Calculated properties

Calculations on BaPb2P2 in P-3m1 with PBEsol yield a cell volume V (5 atoms) of 147.7 Å³ and a volume per atom of 29.55 Å³.
With r²SCAN, we obtain for Ca3Au4In4 in Immm a cell volume V of 524.0 Å³ and a number of atoms in the cell of 22.
Calculations on double perovskite Nd2NiMnO6 with r2SCAN+U yield a cell volume V (20 atoms) of 228.8 Å³.
With r²SCAN, we obtain for intermetallic Ta2Ni3CuAl2 in Pn-3m a cell volume V (Z = 2) of 212.0 Å³.
With r2SCAN+rVV10, we obtain for manganese iodide (MnI2) in I-42d a cell volume V (12 atoms) of 457.9 Å³.
Calculations on yttrium ruthenium phosphide (YRu2P2) in I4/mmm with PET-OMAD-S (machine-learned potential) yield a cell volume V (Z = 2) of 152.3 Å³ and a volume per atom of 15.23 Å³.
Calculations on Cd2 H2 O3 in P-3m1 with r2SCAN+D3 yield a cell volume V (7 atoms) of 76.30 Å³.
Calculations on Nb2Se3S3 in P-1 with r²SCAN yield a cell volume V of 348.8 Å³, a number of atoms in the cell of 16 and a volume per atom of 21.80 Å³.
Calculations on strontium titanium tantalum oxide (Sr4TiTa3O12) in P4/mmm with r²SCAN yield a cell volume V (20 atoms) of 257.8 Å³.
With rigid-ion Morse (force field), we obtain for SnSiO4 in F-43m a cell volume V of 540.8 Å³ and a number of formula units Z of 4.
Calculations on intermetallic ScNi4Au in F-43m with SCAN+rVV10 yield a cell volume V (Z = 4) of 301.3 Å³.
With r²SCAN, we obtain for intermetallic Zr6TaIn5 in Cmmm a cell volume V (Z = 2) of 521.8 Å³.
With r²SCAN, we obtain for intermetallic CoPt2Cu3 in Pmmm a cell volume V of 77.06 Å³ and a number of atoms in the cell of 6.
Calculations on intermetallic Ni7Zn3 in C2/m with PBEsol yield a cell volume V (20 atoms) of 220.0 Å³.
Calculations on Rb4I3BrF4 in Amm2 with r²SCAN yield a cell volume V of 710.3 Å³, a number of formula units Z of 2 and a volume per atom of 29.59 Å³.
Calculations on intermetallic MgYPdRh in F-43m with MS2 yield a cell volume V of 287.1 Å³, a number of atoms in the cell of 16 and a volume per atom of 17.94 Å³.